At the r2SCAN level, Mg2RhIn2 [Ibam] shows an interband contribution to ε2 at 0.5 eV of 88, an interband contribution to ε2 at 0.75 eV of 71, an interband contribution to ε2 at 1 eV of 53, an interband contribution to ε2 at 1.25 eV of 29, an interband contribution to ε2 at 1.5 eV of 21 and an interband contribution to ε2 at 2 eV of 17.
At the r2SCAN+rVV10 level, the (001) surface of BaSb3 [C2/m] (ending in Ba over Sb) shows an outward displacement of the outermost Ba atoms relative to the slab centre of -0.26 angstrom.
At the r2SCAN level, KH₂C₁₀O₈S₄ [P-1, triclinic] shows a minimum H–O interatomic distance of 1.12 angstrom, a minimum C–O interatomic distance of 1.22 angstrom, a nearest-neighbour C–C distance of 1.36 angstrom, a minimum C–S interatomic distance of 1.72 angstrom and a minimum K–O interatomic distance of 2.70 angstrom.
At the r2SCAN with HSE06 band edges level, Hf₂Si in contact with Si(100), with B segregation (remark: this method failed its lab check) shows an electron injection barrier of 0.32 eV and a hole injection barrier of 0.80 eV.
According to r2SCAN+rVV10, anti-K2NiF4-type Ba₄OSb₂ has an O 2p orbital occupancy per atom of 5.3 and an occupied O 2p band center relative to the valence band maximum of -2.73 eV.
According to r2SCAN, Ca₆GaMg₅ [Immm, orthorhombic] has a hyperbolic bandwidth of 0.00 eV and an interband ε2 averaged over 800–2500 nm of 16.
According to r2SCAN, Co₄Ge₆Mn₃ [Cmm2, orthorhombic] has a Drude plasma frequency of 2.71 eV, an rms band velocity at the Fermi level of 3.79 ×10⁵ m/s, a ρ·λ of 28.8 ×10⁻¹⁶ Ω m², a minimum plasma frequency of 1.82 eV, an ωp,max of 3.82 eV and a ρ × λ (best axis) of 15.5 ×10⁻¹⁶ Ω m².
According to HSE06+SOC, CB electrons in Ca₂Nb₂O₇ [Cmc2₁, orthorhombic] has a thermoelectric power at 600 K and a carrier density of 1e+18 cm⁻³ of -705 μV/K, a thermoelectric power at 600 K and a carrier density of 1e+19 cm⁻³ of -507 μV/K, a thermoelectric power at 600 K and a carrier density of 1e+20 cm⁻³ of -310 μV/K and a thermoelectric power at 600 K and a carrier density of 1e+21 cm⁻³ of -123 μV/K.
According to PBEsol+DMFT, CoPt₇ [Fm-3m, cubic] has a calculated band gap of 0.0 eV.
At the r2SCAN level, CuNi₉V₂ [P4/mmm, tetragonal] shows an interband contribution to ε2 at 0.5 eV of 51, an interband contribution to ε2 at 0.75 eV of 79, an interband contribution to ε2 at 1 eV of 77, an interband contribution to ε2 at 1.25 eV of 63, an interband contribution to ε2 at 1.5 eV of 64 and an interband contribution to ε2 at 2 eV of 44.
According to r2SCAN+rVV10, HoRbSe₄Si [P2₁/m, monoclinic] has an average volume per atom of 28 Å³/atom.
At the r2SCAN level, Zr5AgSb3 [P63/mcm] shows an interband contribution to ε2 at 3 eV of 12 and an interband contribution to ε2 at 5 eV of 13.
According to PBE0, a B–Hf defect pair (BSi–HfSi) in beta-N₄Si₃ has a (0/-) charge transition level above the VBM of 1.28 eV.
At the r2SCAN level, Bi₂MgPd₂Zr [I-42d, tetragonal] (600 K) shows a cutoff frequency for 50% of the phonon heat transport of 37 cm^-1 and a cutoff frequency for 90% of the phonon heat transport of 71 cm^-1.
According to r2SCAN, Ag₃LiP₄Si₂ [C2, monoclinic] has a net spin moment of 0.0 Bohr magnetons per atom.
According to r2SCAN, CFe₂ScSi₂Zr [Cm, monoclinic] has a C11 of 262 GPa, a C12 of 77.6 GPa, a C13 of 16.8 GPa, a C22 of 290 GPa, a C23 of 121 GPa and a C33 of 222 GPa.
According to r2SCAN+rVV10, AsCl5 [Pmmn] has a distance to the convex hull of 20 meV per atom, a cohesion energy of 2.26 eV atom⁻¹ and a calculated density of 2.55 g/cm3.
According to r2SCAN, NiPdZn₂ [P4/mmm, tetragonal] has a ρλ figure of merit along the worst transport axis of 15.6 ×10⁻¹⁶ Ω m².
At the r2SCAN level, the (31-1) surface of Ba2SrMoO6 [C2/m] (ending in O over O and O) shows an outward displacement of the outermost O atoms relative to the slab centre of -0.41 angstrom.
At the r2SCAN+rVV10 shifted to the HSE06 gap level, AuI₃ [P-1, triclinic] shows a refractive index at 589 nm at 36° to the c axis of 2.38, a n (λ = 589 nm, E at 50° to a) of 2.03 and an index of refraction at 589 nm along a principal axis tilted 35° from b of 2.83.
In experiments on Fe3P (I-4), the ordered moment is 1.84 μB (Fe3P type, for Fe, Fe(II) site, neutron diffraction) and the saturation magnetisation is 1.19 T (tetragonal, 293 K). At the r2SCAN level, Fe3P [I-4] shows a largest atomic magnetic moment of 2.66 Bohr magnetons, a magnetization of 1.79 T, an absolute spin polarisation at the Fermi level of 36 % and a ferromagnetic stabilization energy relative to the lowest competing magnetic order of 49 meV per magnetic atom.
According to r2SCAN, the GeO₃Sr(100) surface [Pm-3m, cubic] (terminated by GeO₂ over SrO and, on the other side, terminated by SrO over GeO₂) has a surface energy γ̄ (mean of top and bottom surfaces) of 1.28 J/m2 and an isotropic part of the mean tensile surface stress of 2.7 N/m.
At the r2SCAN+rVV10 level, BrH₂Sc [R-3m, rhombohedral] (300 K) shows a grain-interior phonon thermal conductivity parallel to a at 100 nm grain size of 7.2 W/m·K, a b-axis lattice thermal conductivity of a single 100 nm grain of 7.2 W/m·K and a κL along c in a single 100 nm grain of 0.78 W/m·K.
According to r2SCAN+U, BaCo₂O₈V₂ [R-3, rhombohedral] has a Co quadrupolar coupling magnitude of 105 MHz, a highest-frequency Co NQR line of 22.5 MHz, a Vzz(V) of 0.028 ×10²¹ V/m², an EFG asymmetry parameter η at the V site of 0.00, a V quadrupolar coupling magnitude of 0.036 MHz and a highest-frequency V NQR line of 0.008 MHz.
According to r2SCAN, AlBr₆Ca [Fm-3m, cubic] has a density of states within about 0.2 eV of the Fermi energy of 0.952 states/eV per atom.
According to r2SCAN, AuCdEu [Pnma, orthorhombic] (remark: metallic, and in good metals electrons carry most of the heat) has a Pugh's ratio B/G of 2.62, a longitudinal sound velocity of 2.93 km/s, a transverse sound velocity of 1.47 km/s, a mean sound velocity vm of 1.65 km/s, a Debye temperature θD of 169 K and a minimum lattice thermal conductivity of 0.38 W/m·K.
In experiments on ClNa (Fm-3m), the static permittivity is 5.62 (293 K, at 2 MHz). According to PBEsol, ClNa [P6₃/mmc, hexagonal] has an ε(0) of 4.
According to r2SCAN, BaCu₂Sb₂ [P4/nmm, tetragonal] has a maximum phonon energy of 20 meV.
In the lab, Si2Ti (orthorhombic, Fddd) shows a formation enthalpy of -42.9 kcal/mol. At the r2SCAN level, hexagonal C40 Si₂Ti shows a ΔEf of -0.5 eV atom⁻¹.
According to HSE06, AgBr₆RbSn₂ [R3, rhombohedral] has a calculated minimum direct energy gap of 2.66 eV, a calculated Eg^SOC of 2.37 eV and a calculated direct band gap with SOC of 2.45 eV.
Experimentally, ZrC (Fm-3m) has a bulk modulus of 220 GPa (single crystal, 298 K). According to rev-vdW-DF2, rock-salt ZrC [Fm-3m] has a bulk modulus K of 229 GPa.
At the r2SCAN level, CaCdO₄Sn [Imma, orthorhombic] shows an average volume per atom of 14 Å³/atom.